Na2ZnGeO4 (Pc, No. 7) was studied in PBE, where its net magnetic moment per f.u. equals 0.00 μ_B.
Within WC, CeAu2Cd (Fm-3m) is found to have a net magnetic moment per f.u. of 0.57 μ_B.
Within optB86b-vdW, CoNiCuIn (Pmmm, No. 47) (remark: another spin order may be lower) is found to have a net magnetic moment per f.u. of 0.88 μ_B.
Within r2SCAN, SrPtP (P-6m2, No. 187) is found to have a net magnetic moment per f.u. of 0.00 μ_B.
Within LDA, VMnCoPd (Pmmm, No. 47) (remark: doubtful; another spin order may be lower) is found to have a net magnetic moment per f.u. of 1.27 μ_B.
Th5Sc2Ir3 (P4/mbm, No. 127) was studied in r2SCAN, where its net magnetic moment per f.u. equals 0.00 μ_B.
Sr2PtGaGe2 (P3m1, No. 156) was studied in r2SCAN+rVV10, where its net magnetic moment per f.u. equals 0.00 μ_B.
Within PBE+U, Na2Ti3CrO9 (C2/m, No. 12) (remark: another spin order may be lower) is found to have a net magnetic moment per f.u. of 2.00 μ_B.
Sc2Mg3Co (P4/mmm) was studied in r2SCAN, where its net magnetic moment per f.u. equals 0.00 μ_B.
Within r2SCAN, RbKCo2F6 (P4/mmm) is found to have a net magnetic moment per f.u. of 0.00 μ_B.
Sm5YN4 (P2/c, No. 13) was studied in r2SCAN (remark: 4f moments left out; the magnetic order is undecided), where its net magnetic moment per f.u. equals 0.00 μ_B.
Within HSE06+D3(BJ), VSeBr (P21/m, No. 11) (remark: another spin order may be lower) is found to have a net magnetic moment per f.u. of 2.00 μ_B.